First-principles data

compound  space group  method  E_form [eV atom⁻¹]
Ba-La-In compound BaLaIn2  P4/mmm, #123  HSE  -0.5
Ti-Ru-Cu compound Ti4Ru3Cu  Pmmm, #47  r²SCAN  -0.6
Sc-Ta-Al compound Sc2TaAl9  P4/mmm, #123  r²SCAN  -0.4
LiCdSBr  P3m1  LDA  -1.2
Mo6BGe2  P-31m, #162  HSE  0.3
Zr2VC3  Immm  r²SCAN  -0.7
Y-Sn compound YSn4  Imma, #74  r²SCAN  -0.3
Cu-Co-Sn compound CuCo2Sn2  Pmma, #51  PET-OMat-S (machine-learned potential)  -0.1